Simulation summary

r2SCAN meta-GGA predicts that GaAlN$_2$ (Pmc2$_1$) (300 K) has a 50% quantile of the κ$_L$-weighted phonon frequency distribution of 95 cm^-1 and a 90% quantile of the κ$_L$-weighted phonon frequency distribution of 226 cm^-1.
r2SCAN+U predicts that Ca$_2$Mo$_3$O$_8$ (P-1) (600 K) has a 50% quantile of the κ$_L$-weighted phonon frequency distribution of 70 cm^-1 and a 90% quantile of the κ$_L$-weighted phonon frequency distribution of 206 cm^-1.
r2SCAN meta-GGA predicts that Ca2Sc2Si2O (I4/mmm) (at 600 K) has a 50% quantile of the κ$_L$-weighted phonon frequency distribution of 77 cm^-1 and a 90% quantile of the κ$_L$-weighted phonon frequency distribution of 219 cm^-1.
r2SCAN meta-GGA predicts that BeCdSi$_2$As$_4$ (I-4) (300 K) has a 50% quantile of the κ$_L$-weighted phonon frequency distribution of 41 cm^-1 and a 90% quantile of the κ$_L$-weighted phonon frequency distribution of 120 cm^-1.
r2SCAN meta-GGA gives AgMgIrF$_6$ (P-31c) (300 K) a 50% quantile of the κ$_L$-weighted phonon frequency distribution of 45 cm^-1 and a 90% quantile of the κ$_L$-weighted phonon frequency distribution of 153 cm^-1.
r2SCAN+rVV10 gives SrGeSe$_2$ (Pmc2$_1$) (600 K) a 50% quantile of the κ$_L$-weighted phonon frequency distribution of 50 cm^-1 and a 90% quantile of the κ$_L$-weighted phonon frequency distribution of 120 cm^-1.
r2SCAN meta-GGA gives NaSm$_3$GeS$_7$ (P6$_3$) (300 K) a 50% quantile of the κ$_L$-weighted phonon frequency distribution of 38 cm^-1 and a 90% quantile of the κ$_L$-weighted phonon frequency distribution of 87 cm^-1.
r2SCAN meta-GGA predicts that Na$_4$Ga$_3$Ge$_3$O$_{12}$Br (P-43n) (300 K) has a 50% quantile of the κ$_L$-weighted phonon frequency distribution of 34 cm^-1 and a 90% quantile of the κ$_L$-weighted phonon frequency distribution of 100 cm^-1.
r2SCAN+rVV10 predicts that WMo$_3$Te$_4$S$_4$ (P-6m2) (600 K) has a 50% quantile of the κ$_L$-weighted phonon frequency distribution of 83 cm^-1 and a 90% quantile of the κ$_L$-weighted phonon frequency distribution of 134 cm^-1.
r2SCAN+rVV10 predicts that Cd$_2$Sn$_2$SbAs$_3$ (C2) (600 K) has a 50% quantile of the κ$_L$-weighted phonon frequency distribution of 25 cm^-1 and a 90% quantile of the κ$_L$-weighted phonon frequency distribution of 84 cm^-1.
r2SCAN meta-GGA gives CsZr$_2$(AsO$_4$)$_3$ (R-3c) (300 K) a 50% quantile of the κ$_L$-weighted phonon frequency distribution of 65 cm^-1 and a 90% quantile of the κ$_L$-weighted phonon frequency distribution of 266 cm^-1.
r2SCAN meta-GGA predicts that ScAs$_3$O$_9$ (Cc) (600 K) has a 50% quantile of the κ$_L$-weighted phonon frequency distribution of 39 cm^-1 and a 90% quantile of the κ$_L$-weighted phonon frequency distribution of 214 cm^-1.
r2SCAN+rVV10 predicts that NbS3-I (P-1) (at 300 K) has a 50% quantile of the κ$_L$-weighted phonon frequency distribution of 67 cm^-1 and a 90% quantile of the κ$_L$-weighted phonon frequency distribution of 139 cm^-1.
r2SCAN+rVV10 predicts that AgScSnSe4 (Imma) (at 300 K) has a 50% quantile of the κ$_L$-weighted phonon frequency distribution of 26 cm^-1 and a 90% quantile of the κ$_L$-weighted phonon frequency distribution of 99 cm^-1.
r2SCAN meta-GGA predicts that RbAlSiO$_4$ (Pna2$_1$) (300 K) has a 90% quantile of the κ$_L$-weighted phonon frequency distribution of 538 cm^-1.
r2SCAN meta-GGA predicts that SrZn$_2$N$_2$ (P-3m1) (300 K) has a 50% quantile of the κ$_L$-weighted phonon frequency distribution of 84 cm^-1 and a 90% quantile of the κ$_L$-weighted phonon frequency distribution of 172 cm^-1.
r2SCAN meta-GGA predicts that Gd$_3$SbO$_3$ (C2/m) (300 K) has a 50% quantile of the κ$_L$-weighted phonon frequency distribution of 48 cm^-1 and a 90% quantile of the κ$_L$-weighted phonon frequency distribution of 134 cm^-1.
r2SCAN+U gives ZnMo$_2$O$_4$ (Fd-3m) (300 K) a 50% quantile of the κ$_L$-weighted phonon frequency distribution of 73 cm^-1 and a 90% quantile of the κ$_L$-weighted phonon frequency distribution of 164 cm^-1.
r2SCAN+U predicts that SrNi$_2$O$_4$ (P2$_1$/m) (600 K) has a 50% quantile of the κ$_L$-weighted phonon frequency distribution of 82 cm^-1 and a 90% quantile of the κ$_L$-weighted phonon frequency distribution of 277 cm^-1.
r2SCAN+U predicts that Bi2MnRuO8 (Cmmm) (at 600 K) has a 50% quantile of the κ$_L$-weighted phonon frequency distribution of 66 cm^-1 and a 90% quantile of the κ$_L$-weighted phonon frequency distribution of 193 cm^-1.
r2SCAN+rVV10 predicts that WMoTe4 (P-6m2) (at 300 K) has a 50% quantile of the κ$_L$-weighted phonon frequency distribution of 50 cm^-1 and a 90% quantile of the κ$_L$-weighted phonon frequency distribution of 88 cm^-1.
r2SCAN+U gives double perovskite La$_2$CoTiO$_6$ (300 K) a 50% quantile of the κ$_L$-weighted phonon frequency distribution of 53 cm^-1 and a 90% quantile of the κ$_L$-weighted phonon frequency distribution of 175 cm^-1.
r2SCAN+rVV10 predicts that CrGeTe$_3$ (CGT) (R-3) (300 K) has a 50% quantile of the κ$_L$-weighted phonon frequency distribution of 38 cm^-1 and a 90% quantile of the κ$_L$-weighted phonon frequency distribution of 68 cm^-1.
r2SCAN+U gives MnTi(SO$_4$)$_3$ (R3c) (300 K) a 50% quantile of the κ$_L$-weighted phonon frequency distribution of 53 cm^-1.
r2SCAN meta-GGA gives Ag$_2$MnCr$_2$S$_6$ (C2/m) (600 K) a 50% quantile of the κ$_L$-weighted phonon frequency distribution of 107 cm^-1 and a 90% quantile of the κ$_L$-weighted phonon frequency distribution of 196 cm^-1.